Crystal, Space group, Functional, Result
RbCuCrTe₂Se, No. 11, r²SCAN+rVV10, distance to the convex hull 56 meV/atom; E_coh per atom 3.38 eV/atom; density of states at the Fermi level 0.29 per eV per atom; γ_bare 4.08 mJ/(mol K²); ρ_calc 5.44 g/cm3; spin-orbit-corrected formation energy per atom -0.642 eV/atom
Ca₂La₆CoRu, No. 225, r2SCAN, distance to the convex hull 66 meV/atom; E_coh per atom 3.95 eV/atom; density of states at the Fermi level 1.05 per eV per atom; γ_bare 24.7 mJ/(mol K²); ρ_calc 5.05 g/cm3
Hf₆ZnAl, No. 123, r2SCAN, distance to the convex hull 44 meV/atom; E_coh per atom 5.57 eV/atom; density of states at the Fermi level 0.86 per eV per atom; γ_bare 16.16 mJ/(mol K²); ρ_calc 12.12 g/cm3; spin-orbit-corrected formation energy per atom -0.157 eV/atom
Sc2Mo4Ga3C3, C2/c, r2SCAN, distance to the convex hull 0.0 meV/atom; E_coh per atom 5.62 eV/atom; density of states at the Fermi level 0.46 per eV per atom; γ_bare 13.0 mJ/(mol K²); ρ_calc 7.09 g/cm3
B2 NdMg, -, r2SCAN, distance to the convex hull 0.0 meV/atom; density of states at the Fermi level 1.08 per eV per atom; γ_bare 5.08 mJ/(mol K²); ρ_calc 4.74 g/cm3
Li₃Ce₃TiS₈, No. 166, r2SCAN, distance to the convex hull 61 meV/atom; E_coh per atom 4.92 eV/atom; density of states at the Fermi level 0.39 per eV per atom; γ_bare 13.8 mJ/(mol K²); ρ_calc 3.66 g/cm3
YSiBr, No. 164, r²SCAN+rVV10, distance to the convex hull 6 meV/atom; E_coh per atom 4.92 eV/atom; density of states at the Fermi level 0.22 per eV per atom; γ_bare 1.53 mJ/(mol K²); ρ_calc 4.44 g/cm3
Sr₃In₂Sn₄, No. 12, r2SCAN, distance to the convex hull 37 meV/atom; E_coh per atom 3.17 eV/atom; density of states at the Fermi level 0.14 per eV per atom; γ_bare 2.97 mJ/(mol K²); ρ_calc 5.61 g/cm3; spin-orbit-corrected formation energy per atom -0.589 eV/atom
BaZrSb₂, No. 166, r²SCAN+rVV10, distance to the convex hull 14 meV/atom; E_coh per atom 4.47 eV/atom; density of states at the Fermi level 0.19 per eV per atom; γ_bare 1.80 mJ/(mol K²); ρ_calc 6.09 g/cm3; spin-orbit-corrected formation energy per atom -1.020 eV/atom
CdSnAsP, No. 160, r²SCAN+rVV10, distance to the convex hull 48 meV/atom; E_coh per atom 2.97 eV/atom; density of states at the Fermi level 0.04 per eV per atom; γ_bare 0.40 mJ/(mol K²); ρ_calc 5.23 g/cm3; spin-orbit-corrected formation energy per atom -0.123 eV/atom
Y₆Rh₅Pt, No. 65, r2SCAN, distance to the convex hull 14 meV/atom; E_coh per atom 5.74 eV/atom; density of states at the Fermi level 0.48 per eV per atom; γ_bare 13.4 mJ/(mol K²); ρ_calc 8.55 g/cm3; spin-orbit-corrected formation energy per atom -0.932 eV/atom
Ca₂RhPtGe₄, No. 38, r2SCAN, distance to the convex hull 80 meV/atom; E_coh per atom 4.54 eV/atom; density of states at the Fermi level 0.35 per eV per atom; γ_bare 6.64 mJ/(mol K²); ρ_calc 7.23 g/cm3; spin-orbit-corrected formation energy per atom -0.687 eV/atom